Calculated properties

Calculations on Al on Si's site next to a vacancy of Si in 4H-SiC (P63mc) with HSE (remark: Al_Si–v_Si(-1) can rearrange into a lower defect; Al_Si–v_Si can rearrange into a lower defect; v_Si can rearrange into a lower defect) yield a binding energy E$_{b}$ (> 0 is attractive) for Fermi energy at mid-gap of -0.41 eV. With PBE0, we obtain for the $\mathrm{Zr_{Si}}$–$\mathrm{Cu_{i}}$ pair in quartz (silica) (P3$_{2}$21) (remark: the host may rearrange around Zr_Si–Cu_i(-1); the host may rearrange around Cu_i(-1)) a binding energy E$_{b}$ (> 0 is attractive) for ($\mathrm{Zr_{Si}}$–$\mathrm{Cu_{i}}$)$^{-1}$ formed from $\mathrm{Zr_{Si}}^{0}$ + $\mathrm{Cu_{i}}^{-1}$ of 0.95 eV. With PBE0, we obtain for the $\mathrm{Sr_{Hf}}$–$\mathrm{Ta_{Hf}}$ pair in polar orthorhombic hafnium oxide (Pca2$_{1}$) (remark: some electrons of Sr_Hf–Ta_Hf(-5) may be the host's own; Sr_Hf–Ta_Hf(-5) may not be converged; some electrons of Ta_Hf(-3) may be the host's own) a binding energy E$_{b}$ (> 0 is attractive) for ($\mathrm{Sr_{Hf}}$–$\mathrm{Ta_{Hf}}$)$^{-5}$ formed from $\mathrm{Sr_{Hf}}^{-2}$ + $\mathrm{Ta_{Hf}}^{-3}$ of -0.53 eV. Calculations on the $\mathrm{La_{Zr}}$–$\mathrm{Si_{Zr}}$ pair in m-zirconia with HSE (remark: the host may rearrange around La_Zr–Si_Zr(+1)) yield a binding energy E$_{b}$ (> 0 is attractive) for ($\mathrm{La_{Zr}}$–$\mathrm{Si_{Zr}}$)$^{+1}$ formed from $\mathrm{La_{Zr}}^{0}$ + $\mathrm{Si_{Zr}}^{+1}$ of 0.86 eV. Calculations on the $\mathrm{Y_{Al}}$–$\mathrm{Y_{Al}}$ pair in α-alumina (R$\bar{3}$c) with r²SCAN yield a binding energy E$_{b}$ (> 0 is attractive) for ($\mathrm{Y_{Al}}$–$\mathrm{Y_{Al}}$)$^{+2}$ formed from $\mathrm{Y_{Al}}^{+1}$ + $\mathrm{Y_{Al}}^{+1}$ of -0.02 eV, a binding energy E$_{b}$ (> 0 is attractive) for ($\mathrm{Y_{Al}}$–$\mathrm{Y_{Al}}$)$^{+1}$ formed from $\mathrm{Y_{Al}}^{0}$ + $\mathrm{Y_{Al}}^{+1}$ of 0.26 eV and a binding energy E$_{b}$ (> 0 is attractive) for ($\mathrm{Y_{Al}}$–$\mathrm{Y_{Al}}$)$^{0}$ formed from $\mathrm{Y_{Al}}^{0}$ + $\mathrm{Y_{Al}}^{0}$ of 0.11 eV. With r²SCAN, we obtain for the $\mathrm{Cu_{Ga}}$–$\mathrm{Si_{Ga}}$ pair in zinc-blende gallium arsenide a binding energy E$_{b}$ (> 0 is attractive) for ($\mathrm{Cu_{Ga}}$–$\mathrm{Si_{Ga}}$)$^{0}$ formed from $\mathrm{Cu_{Ga}}^{-1}$ + $\mathrm{Si_{Ga}}^{+1}$ of 0.39 eV and a binding energy E$_{b}$ (> 0 is attractive) for ($\mathrm{Cu_{Ga}}$–$\mathrm{Si_{Ga}}$)$^{-1}$ formed from $\mathrm{Cu_{Ga}}^{-2}$ + $\mathrm{Si_{Ga}}^{+1}$ of 0.59 eV.